Computed values

[r²SCAN] rhombohedral AlSiTe (R3̄m, #166), 2p core orbital of aluminum, reference: aluminium, in space group 225: binding energy EB (E_VBM = 0) = 73.47 eV, core-electron binding energy shift (ΔCEBE) = 0.77 eV, initial-state contribution to the core-level shift = 0.17 eV, final-state contribution to the core-level shift = 0.60 eV
[r²SCAN] orthorhombic BaAg₃Sn (Imma, #74): density of states at the Fermi level with spin-orbit coupling = 0.37 per eV per atom
[r²SCAN] monoclinic Y₄N₂Se₂S (C2/m, #12), at T = 300 K: κ_lat = 6.3 W/m-K, lattice contribution to thermal conductivity in the isotopically pure limit = 6.4 W/m-K, lattice thermal conductivity of a polycrystal with 100 nm grains = 4.1 W/m-K, thermal diffusivity α (lattice only) = 3.9 mm²/s, constant-volume heat capacity = 1.63 MJ/(m³ K), Cv-weighted anharmonic phonon linewidth as % of frequency = 1.1
[HSE] (101̄) X1-La₂SiO₅ surface, top layer O, then 2 O, from the bulk band edges: surface ionization energy = 6.9 eV
[r²SCAN] cubic KEuIrH₆ (F4̄3m, #216): bulk modulus K = 39 GPa
[r²SCAN] tetragonal Sc₁₅C₁₉ (P4/mnc, #128): calculated density = 3.61 g/cm^3, ΔE vs. competing phases = -1 meV/atom, E_coh = 6.59 eV per atom, density of states at the Fermi energy = 0.27 per eV per atom
[r²SCAN] tetragonal Fr₃InGa₈ (I4̄m2, #119): formation enthalpy = -0.2 eV per atom
[r²SCAN] MnAu2Zn3 (Cmmm): average volume per atom = 15 Å3/atom